RbAlO<sub>2</sub> (I-42d) by GGA-PBEsol -> unit cell volume 245.6 Å³, number of formula units Z 4
CrPt<sub>5</sub> (Cmmm) by GGA-PBEsol -> cell volume (Z = 2) 174.9 Å³
ordered Sn<sub>0.5</sub>Si<sub>0.3</sub>Ge<sub>0.2</sub> (Cm) by r²SCAN -> conventional cell volume (20 atoms) 553.4 Å³
TaCoAu<sub>2</sub> (P4mm) by r²SCAN -> volume of the conventional unit cell (4 atoms) 63.96 Å³